First-principles data

When Cs₂AgLuBr₆ in No. 225 is calculated with r²SCAN+rVV10, the highest-frequency Br NQR line is 56.0 MHz.